Simulation summary

Magnus's green salt (Pt(NH₃)₂Cl₂); r2SCAN+rVV10; per-atom electron population of the occupied Pt(5d) states: 8.6; centroid of the occupied Pt 5d PDOS (E_VBM = 0): -3.19 eV; per-atom electron population of the occupied N(2p) states: 4.2; centroid of the occupied N 2p PDOS (E_VBM = 0): -8.64 eV; per-atom electron population of the occupied H(1s) states: 0.4; centroid of the occupied H 1s PDOS (E_VBM = 0): -9.49 eV